Calculated properties

When the TiSe₂–ML GeS interface is calculated with r2SCAN+rVV10, the Wad (unrelaxed) is 0.322 J/m², the vertical separation dz at the interface is 3.146 Å, the contact work function is 5.518 eV and the vacuum-level shift ΔE_vac upon sheet adsorption is -0.263 eV.
When the Hf(10-10)–ML MoTe₂ interface is calculated with r2SCAN+rVV10, the Wad (unrelaxed) is 1.73 J/m², the vertical separation dz at the interface is 2.41 Å, the contact work function is 4.00 eV and the vacuum-level shift ΔE_vac upon sheet adsorption is 0.398 eV.
When the CuZn(110)–ML α-In₂Se₃ (octahedral In down) interface is calculated with r2SCAN+rVV10 (remark: the sheet didn't stay whole), the Wad (unrelaxed) is 1.441 J/m², the vertical separation dz at the interface is 2.204 Å, the contact work function is 4.876 eV and the vacuum-level shift ΔE_vac upon sheet adsorption is -0.838 eV.
When the Ti₂CCl₂–ML PtSe₂ interface is calculated with r2SCAN+rVV10, the Wad (unrelaxed) is 0.241 J/m², the vertical separation dz at the interface is 3.44 Å, the contact work function is 4.64 eV and the vacuum-level shift ΔE_vac upon sheet adsorption is 0.126 eV.
We ran r2SCAN+rVV10 on the HfTe₂–ML MoSi₂N₄ interface and found that its Wad (unrelaxed) is 0.271 J/m², its vertical separation dz at the interface is 3.531 Å, its contact work function is 4.846 eV and its vacuum-level shift ΔE_vac upon sheet adsorption is -0.135 eV.
When the Co(0001)–ML arsenene interface is calculated with r2SCAN+rVV10, the Wad (unrelaxed) is 1.522 J/m², the vertical separation dz at the interface is 2.227 Å, the contact work function is 5.102 eV and the vacuum-level shift ΔE_vac upon sheet adsorption is -0.669 eV.
We ran r2SCAN+rVV10 on the Ca₂N–ML ZrS₂ interface and found that its Wad (unrelaxed) is 2.336 J/m², its vertical separation dz at the interface is 2.276 Å, its contact work function is 3.590 eV and its vacuum-level shift ΔE_vac upon sheet adsorption is 1.575 eV.
We ran r2SCAN+rVV10 on the Pd(110)–ML WSSe (Se side down) interface and found that its Wad (unrelaxed) is 1.388 J/m², its vertical separation dz at the interface is 2.313 Å and its contact work function is 4.821 eV.